Calculated properties

With PBEsol+DMFT, we obtain for calcium cobalt nickel phosphide (Ca₂CoNi₃P₄) (space group P4̄m2) an electronic heat capacity coefficient γ of 26.49 mJ/(mol K²). With DFT (r2SCAN), we obtain for Rh2As (space group Fm-3m) a lowest optical phonon at the zone centre (negative if imaginary) of 220.8 cm⁻¹, a mean linear thermal expansion coefficient at 300 K of 8.165 10⁻⁶/K, a mean Grüneisen parameter at 300 K of 2.028, a heat capacity at constant pressure at 300 K of 71.55 J/(mol K) and an entropy at 298.15 K of 92.01 J/(mol K).